First-principles data

CaAg3O(PO4)3 (P21/m); r²SCAN; bulk over shear modulus: 3.06; longitudinal sound speed: 4.96 km/s; transverse sound speed: 2.37 km/s; mean sound speed: 2.66 km/s; Debye temperature: 339 K; minimum lattice thermal conductivity: 0.99 W/(m K)
Pb2SeTe (P4/nmm), (001) surface, 12.6 Å film; HSE12 (remark: doubtful: it includes the strain energy of another functional's geometry); surface energy: 0.14 J/m2